{"formula": "NbIr2Zn", "sg": "I4/mmm", "xc": "r²SCAN", "density of electronic states at ε_F [per eV per atom]": 0.31}
{"formula": "InAl3Sb4", "sg": "P-43m", "case": "electrons", "xc": "r2SCAN with spin–orbit coupling", "remark": "The undoped crystal's own electrons and holes change the coefficient by 10 μV/K or more up to 10¹⁸ per cm³ at 900 K, and the second set's often at heavier doping and lower temperature too. Those values hang on the gap, and on giving electrons and holes the same relaxation time. r2SCAN usually makes a gap too narrow. HSE06 gives these bands a gap of 1.27 eV", "Seebeck coefficient at 300 K and a carrier concentration of 1e+18 cm⁻³ [uV/K]": -362, "Seebeck coefficient at 300 K and a carrier concentration of 1e+19 cm⁻³ [uV/K]": -180, "Seebeck coefficient at 300 K and a carrier concentration of 1e+20 cm⁻³ [uV/K]": -68, "Seebeck coefficient at 300 K and a carrier concentration of 1e+21 cm⁻³ [uV/K]": -55}
{"formula": "CaLaFeSnO₆", "sg": "#7", "xc": "r2SCAN+U", "shear modulus [GPa]": 81.4, "tensile modulus [GPa]": 211, "Poisson's ratio": 0.29, "mass per unit volume [g/cc]": 6.01, "B [GPa]": 171, "universal anisotropy index (5G_V/G_R + K_V/K_R − 6)": 0.06}
{"formula": "BaSrCa2Ni", "sg": "P4/mmm", "xc": "r²SCAN", "unscreened Drude plasma energy [eV]": 2.94, "lowest plasmon energy [eV]": 5.35, "plasmonic figure of merit −ε′/ε″ at 633 nm": 0.56, "total solar absorptance of an opaque surface [%]": 39, "daylight transmittance of a 10 nm film [%]": 42, "width of the hyperbolic region [eV]": 0.00}
{"formula": "substitutional Al on the Si site at the C54-TiSi₂(111)/Si(001) interface", "case": "1.12×10¹⁴ per cm²", "xc": "HSE06", "remark": "an idealized interface; the same calculation in r2SCAN failed its lab check", "change in the conduction-band Schottky barrier with dopant segregation (doped − undoped) [eV]": 0.03}
{"formula": "TeSe2", "sg": "R-3m", "xc": "r2SCAN+rVV10", "energy cost of exfoliation per unit area (ΔE_exf) [meV Å⁻²]": 19.0, "E_exf [meV/atom]": 85, "exfoliation energy from a more stable stacking [meV Å⁻²]": 20.6}
{"formula": "(010)-oriented Magnéli phase Ti₆O₁₁ surface", "sg": "#2", "case": "terminated by O over TiO, from the bulk band edges", "xc": "r2SCAN+U", "surface electron affinity [eV]": 3.65}
{"formula": "K₂TaCl₆", "sg": "#139", "xc": "r²SCAN", "ε at σ_max in tension [%]": 28, "[100] ideal tensile strength [GPa]": 1.58}
{"formula": "hexagonal perovskite BaNiO₃", "case": "nickel-site molybdenum, 1 in 6", "xc": "SOGGA", "net spin magnetic moment per cell [Bohr magnetons]": 2.001, "largest single-site spin moment (m_max) [Bohr magnetons]": 0.611}
{"formula": "Ca₂Pd₅Zn₂Bi", "sg": "#127", "xc": "r²SCAN", "mean atomic volume [Å³ per atom]": 18.4}
{"formula": "Ta3Fe8Al", "sg": "P3m1", "xc": "r²SCAN", "mean Ta Bader volume [Å3]": 15.2, "mean Fe Bader volume [Å3]": 12.8, "mean Al Bader volume [Å3]": 10.1}
{"formula": "rock-salt YN", "sg": "Fm-3m", "case": "Te substituting for Y, 1 in 16", "experimental value": "undoped YN (Fm-3m): band gap = 1.5 eV", "xc": "r²SCAN", "calculated largest energy gap near the Fermi level [eV]": 0.907, "calculated HOMO-LUMO gap [eV]": 0.000}